DFT results

Crystal & Space group & Functional & Result \\
\hline
rhombohedral barium tin fluoride BaSnF6 & R-3m, no. 166 & r²SCAN & unit-cell volume (hexagonal axes) 363.1 Å³; number of formula units Z 3; volume per atom 15.13 Å³ \\
intermetallic BaAgAl$_{6}$ & P4/mmm, #123 & r2SCAN-L & volume of the conventional unit cell 171.5 Å³; number of atoms in the cell 8 \\
CeGdAu & Pnma & r²SCAN & unit cell volume 336.2 Å³; number of atoms in the cell 12 \\
GaAlP2 & P3m1 & PBEsol & cell volume 81.15 Å³; number of formula units Z 1 \\
gallium aluminum nitride Ga$_{2}$AlN$_{3}$ & P-4m2, #115 & r²SCAN & volume of the unit cell 398.5 Å³; number of atoms in the cell 36 \\
molybdenum ruthenium germanide MoRuGe & Pnma, #62 & r²SCAN & volume of the conventional unit cell (Z = 4) 177.8 Å³ \\
ScZr$_{2}$Si$_{4}$Te$_{2}$ & I4/mmm, #139 & r²SCAN & conventional cell volume 389.7 Å³; number of atoms in the cell 18; volume per atom 21.65 Å³ \\
silver copper titanium selenide AgCuTiSe$_{3}$ & P2$_{1}$/m, #11 & r²SCAN & unit cell volume 253.3 Å³; number of atoms in the cell 12 \\
nickel fluoride NiF$_{2}$ & Pbcn, #60 & r2SCAN+U & cell volume V 131.4 Å³; number of formula units Z 4 \\
Sr$_{2}$(SeO$_{3}$)(SeO$_{4}$) & P2$_{1}$, #4 & r²SCAN & conventional cell volume 337.5 Å³; number of atoms in the cell 22 \\
Cr23C6-type Ni$_{20}$Al$_{3}$B$_{6}$ & - & r²SCAN & unit cell volume 1118 Å³; number of formula units Z 4 \\
AgInB$_{2}$C$_{2}$ & P-3m1, #164 & PET-OMat-S (machine-learned potential) & unit-cell volume 68.25 Å³; number of formula units Z 1; volume per atom 11.37 Å³ \\